We ran r2SCAN on ThSbTe (P4/nmm) and found that its Drude plasma frequency calculated with r2SCAN is 4.14 eV, its r2SCAN square-wire resistivity ρ (w = 8 nm, T = 300 K) is 41.4 μΩ·cm, its phonon contribution to the resistivity at 77 K (Ziman formula, r2SCAN meta-GGA) is 6.18 μΩ·cm, its r2SCAN relative temperature coefficient of the electron-phonon resistivity, d(ln ρ)/dT, at 300 K is 0.35 % per K, its Drude momentum relaxation time at T = 300 K calculated with r²SCAN is 9.4 fs and its resistivity anisotropy ρ_max/ρ_min is 19.78.
When ScBeC (P-6m2) is calculated with r2SCAN, the Drude plasma frequency calculated with r2SCAN is 4.94 eV, the r2SCAN square-wire resistivity ρ (w = 8 nm, T = 300 K) is 21.1 μΩ·cm, the phonon contribution to the resistivity at 77 K (Ziman formula, r2SCAN meta-GGA) is 0.55 μΩ·cm, the phonon-limited temperature coefficient of resistivity α (300 K) is 0.51 % per K, the Drude momentum relaxation time at T = 300 K calculated with r²SCAN is 13.9 fs and the resistivity anisotropy ρ_max/ρ_min (r2SCAN) is 1.14.